First-principles data

## monoclinic In3ZnAu2Ca2 in Cm, monoclinic
r2SCAN meta-GGA results
mean atoms-in-molecules (AIM) charge on Ca: 1.40 e
mean atoms-in-molecules (AIM) charge on Au: -1.35 e
mean atoms-in-molecules (AIM) charge on Zn: 0.01 e
mean atoms-in-molecules (AIM) charge on In: -0.03 e

## CsRbY2Ti3O10 in P-1
r2SCAN meta-GGA results
G-modulus: 42 GPa
Young's modulus: 101 GPa

## LaIrNbO6 in P-31c
r2SCAN meta-GGA results
formation enthalpy: -2.47 eV atom⁻¹

## cubic BiInY6O2 in Fm-3m, cubic, +0.5% uniaxial strain along [110]
HSE06 hybrid DFT results
lowest zone-centre optic mode frequency (negative when imaginary): 65.09 cm-1

## Cs2FeBr4 in P-1
r²SCAN+U+rVV10 results
magnetic moment per atom: 0.00 μB per atom

## brushite CaHPO4·2H2O
r2SCAN meta-GGA results
Kurtz–Perry effective second-harmonic generation coefficient d_KP: 0.41 pm/V
maximum SHG coefficient d for parallel pump and harmonic polarizations: 0.65 pm/V
Miller's ratio: 0.128 pm/V

## monoclinic ordered Sc0.25Al0.75N in Cm, monoclinic, antisite N on the Al sublattice, site 2a at 0.49 0 0.49
r²SCAN with HSE06 band edges results
E_ZPL (hole capture, initial charge -1): 2.92 eV
relaxation energy for hole capture in charge state -1: 0.72 eV
⟨ħω⟩ (h⁺ capture, initial q = -1): 91 meV
lower bound on the electron–phonon coupling strength (Huang–Rhys S) for hole capture at defect charge -1: 7.9
classical energy barrier for hole capture by multiphonon emission at charge -1: 1.66 eV
emission maximum assuming radiative hole capture by a center of charge -1: 2.19 eV

## monoclinic In5ScS4 in Pm, monoclinic
r²SCAN+rVV10 results
formation enthalpy: -0.86 eV atom⁻¹

## monoclinic CoAuNa2O4 in Cm, monoclinic, +1.5% biaxial strain in the (100) plane, other dimensions held
PBEsol+DMFT results
largest persistent d-electron local moment in the paramagnet: 2.009 μ_B
largest unscreened (instantaneous) d-shell local moment: 2.180 μ_B

## trigonal Ni3GeS5 in P-3m1, trigonal
r²SCAN+rVV10 results
volume per atom: 16.3 Å^3/atom

## tetragonal TiFe2Sr3O9 in P4/mmm, tetragonal
r²SCAN+U results
calculated E_g (insulating spin channel): 1.13 eV

## stibnite Sb2S3 in Pnma, +1.5% biaxial strain in the (100) plane, other dimensions held
r²SCAN+rVV10 results
calculated lowest direct bandgap: 1.540 eV
expt.: unstrained Sb2S3 (Pnma): smallest direct gap 1.72 eV (single crystal, optical absorption)

## cubic IrMn2Si in F-43m, cubic, Ge substitutional on Si, 1 in 8
mBEEF results
remark: doubtful
N(E) within ~0.4 eV of E_F: 0.499 states/eV per atom
spin polarisation near the Fermi level: 98.33 %
total spin moment m_s of the cell: 24 μ_B
maximum spin magnetic moment on a single atom: 3.349 μ_B

## alpha-PbO2-type manganese(II) fluoride
r²SCAN+U results
phonon free energy F_ph(50 K): 45 meV atom⁻¹
phonon free energy F_ph(100 K): 43 meV atom⁻¹
phonon free energy F_ph(200 K): 30 meV atom⁻¹
phonon free energy F_ph(298 K): 7 meV atom⁻¹
phonon free energy F_ph(600 K): -102 meV atom⁻¹
phonon free energy F_ph(1000 K): -305 meV atom⁻¹

## monoclinic AuAgBr3Cl in Cc, monoclinic
HSE06+D3(BJ) results
calculated band gap E_g: 1.25 eV

## Sr2InGe in P21/m
r2SCAN meta-GGA results
interband imaginary permittivity ε″ at 3 eV: 11
interband imaginary permittivity ε″ at 5 eV: 5.1